{"compound": "Sb3Si3Zr10", "space_group": "P-62m, no. 189", "system": "O_i defect", "method": "revTPSS", "net cell magnetic moment change ΔM for one added O atom [μ_B]": 0.00}